Crystal & Symmetry & Functional & Volume of the conventional unit cell [Å³] & Number of formula units Z \\
\hline
tetragonal Ba2 Be1 N2 & #139 & LAK & 210.4 & 2 \\